V8Ga (I4/mmm) by r²SCAN → plasma energy ħω_p 3.10 eV, root mean square (RMS) electron velocity on the Fermi surface 2.24 ×10⁵ m/s, resistivity–mean free path product (ρλ) 12.3 ×10⁻¹⁶ Ω m², ħω_p,min 2.32 eV, max. plasma freq. 4.25 eV, resistivity × MFP along the best axis 6.85 ×10⁻¹⁶ Ω m²
Hf3ZrBN3 (Pm-3m) by r²SCAN → plasma energy ħω_p 5.66 eV, root mean square (RMS) electron velocity on the Fermi surface 7.50 ×10⁵ m/s, resistivity–mean free path product (ρλ) 12.1 ×10⁻¹⁶ Ω m²
Mg2Pd3Ag2 (R-3m) by r²SCAN → plasma energy ħω_p 5.58 eV, root mean square (RMS) electron velocity on the Fermi surface 8.58 ×10⁵ m/s, resistivity–mean free path product (ρλ) 14.8 ×10⁻¹⁶ Ω m², ħω_p,min 5.41 eV, max. plasma freq. 5.90 eV, resistivity × MFP along the best axis 13.8 ×10⁻¹⁶ Ω m²
CaLa4Te5 (I4/mmm) by r²SCAN+rVV10 → plasma energy ħω_p 3.91 eV, root mean square (RMS) electron velocity on the Fermi surface 5.80 ×10⁵ m/s, resistivity–mean free path product (ρλ) 19.5 ×10⁻¹⁶ Ω m², ħω_p,min 2.79 eV, max. plasma freq. 4.37 eV, resistivity × MFP along the best axis 16.0 ×10⁻¹⁶ Ω m²